First-principles data

When a (10-10)-oriented AuCuO2 surface [P6_3/mmc, No. 194] (film thickness 10.3 Å) is calculated with PBEsol+DMFT, the electronic heat capacity coefficient γ is 8.212 mJ/(mol K²).